## AlY2TeSeBr3Cl2 (space group C2)
r2SCAN results
net magnetic moment: 0.00 μB per formula unit

## CoPtGa2O6 (space group Pbcn)
r²SCAN+U results
remark: the magnetic order is undecided
magnetic moment: 0.00 μB/formula unit

## Tl7LiS8O24F8 (space group Cm)
HSE06 results
net moment: 0.00 μB/formula unit

## Al3Bi2Na2F17 (space group C2/m)
r²SCAN+rVV10 results
total magnetic moment: 0.00 μB/formula unit

## Pd2Co3Fe (space group P2/m)
mTASK results
remark: another spin order may be lower
magnetic moment per formula unit: 9.85 μB

## SnTi2CaO6 (space group Amm2)
r²SCANh results
net magnetic moment: 0.00 μB/formula unit

## OsMnNa2O6 (space group P21/c)
r2SCAN results
net moment per formula unit: 1.49 μB

## Ag4RbBr5 (space group I-4)
r²SCAN+rVV10 results
net magnetic moment per f.u.: 0.00 μB